First-principles data

amorphous As40Te33Se27; r2SCAN+rVV10 (remark: a learned potential made the glass); electronic dielectric constant: 12.1; static dielectric constant: 19.5